First-principles data

Formula  Space group  System  Method  Result
CoTcF6  R-3  -  r2SCAN+U  avg. Bader vol. (Co) 9.1 Å^3; avg. Bader vol. (Tc) 10.5 Å^3; avg. Bader vol. (F) 14.2 Å^3
SmFeGe  P4/nmm  -  PET-OMat-S (machine-learned potential)  C44 26.91 GPa; Hill-averaged Poisson ratio 0.296; longitudinal wave velocity of the polycrystalline aggregate 3.940 km/s; transverse elastic wave velocity in the polycrystal 2.120 km/s; elastic-constant Debye temperature T_D 262.6 K
CsRbMgF4  I4mm  -  DFT-r2SCAN  average QTAIM charge of Cs 0.90 e; average QTAIM charge of Rb 0.89 e; average QTAIM charge of Mg 1.79 e; average QTAIM charge of F -0.90 e
Na3CaIn3Cl8  R-3m  -  r2SCAN+rVV10  formation enthalpy -1.77 eV/atom
NaFeV2O7  C2  -  r2SCAN+U  E above hull 1 meV/atom; volumetric mass density 3.47 g cm⁻³
Fr2SrF4  I4/mmm  -  DFT-HSE06  calculated E_g^dir 7.17 eV; calculated band gap in the presence of spin-orbit coupling 6.88 eV; calculated lowest direct bandgap including spin-orbit interaction 7.02 eV
Ca2PtGe3  P6/mmm  -  DFT-r2SCAN  smallest principal value of ħω_p 2.99 eV; second-largest principal plasma energy ħω_p as a fraction of the largest 0.77; α_sol (flat surface) 52 %; visible light transmittance of a film 200 nm thick 0.00 %; localised surface plasmon Q factor (−ε_1/ε_2) for 555 nm light 0.00; reflectivity R(λ = 555 nm) 46 %
YMnFeO5  Pbam  -  r2SCAN+U  volumetric mass density 5.25 g cm⁻³; decomposition energy (negative if stable) -16 meV/atom
KCoOsP2  I-4m2  -  DFT-r2SCAN  average QTAIM charge of K 0.80 e; average QTAIM charge of Co 0.22 e; average QTAIM charge of Os -0.16 e; average QTAIM charge of P -0.43 e
Fe4CoAl2  R-3m  -  DFT-r2SCAN  elastic constant C11 289 GPa; elastic constant C12 106 GPa; elastic constant C13 64.2 GPa; elastic constant C33 361 GPa; elastic constant C44 65.6 GPa; elastic constant C14 35.7 GPa
Ca2Ni4InSn3  P-4m2  -  DFT-r2SCAN  interband ε_2 at 0.5 eV 83; interband ε_2 at 0.75 eV 38; interband ε_2 at 1 eV 25; interband ε_2 at 1.25 eV 18; interband ε_2 at 1.5 eV 14; interband ε_2 at 2 eV 12
Cs3Ce3SnS8  R-3m  Mössbauer hyperfine parameters of 119Sn  r2SCAN+rVV10  tin isomer shift referenced to SnO2 or CaSnO3 1.94 mm/s; quadrupole splitting ΔE_Q of Sn 0.02 mm/s
YTiO3F  C2/m  -  DFT-r2SCAN  formation enthalpy -3.75 eV/atom
(N2H6)(AsF3)F2  Ama2  -  r2SCAN+rVV10  V_zz(As) -27.1 ×10²¹ V/m²; quadrupole asymmetry parameter for arsenic 0.07; absolute value of the nuclear quadrupole coupling constant of arsenic 204 MHz; frequency of the uppermost As NQR line 102 MHz; V_zz(N) 8.75 ×10²¹ V/m²; quadrupole asymmetry parameter for nitrogen 0.07
RhHf3S6  R-3  -  DFT-r2SCAN  average QTAIM charge of Rh 0.41 e; average QTAIM charge of Hf 2.10 e; average QTAIM charge of S -1.12 e
film of Sn(100) on MoN(0001) (δ-MoN structure)  -  -  r2SCAN+rVV10  work of separation 1.53 J m-2; adhesion work (no more than twice the surface energy of the metal) 1.19 J m-2; Young's contact angle 0 degrees; equilibrium interface separation d_eq 1.66 angstrom